DFT results

KAg2ReBr8 [P-1, no. 2]
functional: r2SCAN+rVV10 shifted to the HSE06 gap
calculated E_onset − E_g: 0.02 eV
photon energy hν at the 10 per micron onset of direct absorption: 0.61 eV
ideal solar cell efficiency for a 0.5 μm thick absorber with direct absorption only: 16.0 %

K3BeZr6Cl15 [C2/c, no. 15]
functional: r2SCAN+rVV10 shifted to the HSE06 gap
calculated E_onset − E_g: 0.06 eV
photon energy hν at the 10 per micron onset of direct absorption: 2.66 eV
direct absorption coefficient at 589 nm: 0.055 per μm
ideal solar cell efficiency for a 0.5 μm thick absorber with direct absorption only: 19.8 %

LiHg2IO6 [R-3]
functional: r2SCAN shifted to the HSE06 gap
calculated E_onset − E_g: 1.07 eV
photon energy hν at the 10 per micron onset of direct absorption: 3.60 eV
direct absorption coefficient at 589 nm: 0.00 per μm
ideal solar cell efficiency for a 0.5 μm thick absorber with direct absorption only: 3.2 %

Tl2CuCo3F12 [P1, no. 1]
functional: r2SCAN+U shifted to the HSE06 gap
calculated E_onset − E_g: 0.00 eV
photon energy hν at the 10 per micron onset of direct absorption: 1.89 eV
ideal solar cell efficiency for a 0.5 μm thick absorber with direct absorption only: 21.7 %

Na2CdGe2Se6 [Cc, no. 9]
functional: r2SCAN+rVV10 shifted to the HSE06 gap
calculated E_onset − E_g: 0.14 eV
photon energy hν at the 10 per micron onset of direct absorption: 3.11 eV
direct absorption coefficient at 589 nm: 0.00 per μm
ideal solar cell efficiency for a 0.5 μm thick absorber with direct absorption only: 10.5 %

CoPaUS4 [P-1]
functional: r2SCAN shifted to the HSE06 gap
calculated E_onset − E_g: 0.00 eV
photon energy hν at the 10 per micron onset of direct absorption: 0.52 eV
direct absorption coefficient at 589 nm: 29 per μm
ideal solar cell efficiency for a 0.5 μm thick absorber with direct absorption only: 9.8 %

Tl3AtF2 [P21/m, no. 11]
functional: r2SCAN shifted to the HSE06 gap + SOC
calculated E_onset − E_g: 0.29 eV
photon energy hν at the 10 per micron onset of direct absorption: 2.56 eV
direct absorption coefficient at 589 nm: 0.00 per μm
ideal solar cell efficiency for a 0.5 μm thick absorber with direct absorption only: 14.0 %

La2AuAs2O [C2/m, no. 12]
functional: r2SCAN shifted to the HSE06 gap + SOC
calculated E_onset − E_g: 0.58 eV
photon energy hν at the 10 per micron onset of direct absorption: 1.55 eV
direct absorption coefficient at 589 nm: 24 per μm
ideal solar cell efficiency for a 0.5 μm thick absorber with direct absorption only: 3.3 %

CaPu2Se4 [I-42d, no. 122]
functional: r2SCAN shifted to the HSE06 gap
calculated E_onset − E_g: 0.13 eV
photon energy hν at the 10 per micron onset of direct absorption: 2.31 eV
direct absorption coefficient at 589 nm: 0.00 per μm
ideal solar cell efficiency for a 0.5 μm thick absorber with direct absorption only: 16.3 %

K2PtICl3 [Amm2, no. 38]
functional: r2SCAN+rVV10 shifted to the HSE06 gap
calculated E_onset − E_g: 1.28 eV
photon energy hν at the 10 per micron onset of direct absorption: 4.04 eV
direct absorption coefficient at 589 nm: 0.00 per μm
ideal solar cell efficiency for a 0.5 μm thick absorber with direct absorption only: 1.6 %

Sr2CdP2 [Cmc21, no. 36]
functional: r2SCAN+rVV10 shifted to the HSE06 gap
calculated E_onset − E_g: 0.21 eV
photon energy hν at the 10 per micron onset of direct absorption: 2.55 eV
direct absorption coefficient at 589 nm: 2.8 per μm
ideal solar cell efficiency for a 0.5 μm thick absorber with direct absorption only: 22.7 %

InSnMoO6 [P42nm, no. 102]
functional: r2SCAN+U shifted to the HSE06 gap
calculated E_onset − E_g: 0.88 eV
photon energy hν at the 10 per micron onset of direct absorption: 3.45 eV
direct absorption coefficient at 589 nm: 0.00 per μm
ideal solar cell efficiency for a 0.5 μm thick absorber with direct absorption only: 6.2 %

Tl2ZnGeTe4 [I-42m]
functional: r2SCAN+rVV10 shifted to the HSE06 gap
calculated E_onset − E_g: 0.48 eV
photon energy hν at the 10 per micron onset of direct absorption: 1.75 eV
direct absorption coefficient at 589 nm: 20 per μm
ideal solar cell efficiency for a 0.5 μm thick absorber with direct absorption only: 15.5 %

Li3Er2YSe6 [C2/m, no. 12]
functional: r2SCAN shifted to the HSE06 gap
remark: 4f levels left out
calculated E_onset − E_g: 1.18 eV
photon energy hν at the 10 per micron onset of direct absorption: 3.65 eV
direct absorption coefficient at 589 nm: 0.00 per μm
ideal solar cell efficiency for a 0.5 μm thick absorber with direct absorption only: 0.6 %

In2VCl5 [Imm2, no. 44]
functional: r2SCAN+U+rVV10 shifted to the HSE06 gap
calculated E_onset − E_g: 0.39 eV
photon energy hν at the 10 per micron onset of direct absorption: 4.37 eV
direct absorption coefficient at 589 nm: 0.00 per μm
ideal solar cell efficiency for a 0.5 μm thick absorber with direct absorption only: 7.9 %

SrVHO2 [P4/mmm]
functional: r2SCAN shifted to the HSE06 gap
calculated E_onset − E_g: 1.42 eV
photon energy hν at the 10 per micron onset of direct absorption: 3.73 eV
direct absorption coefficient at 589 nm: 0.00 per μm
ideal solar cell efficiency for a 0.5 μm thick absorber with direct absorption only: 1.4 %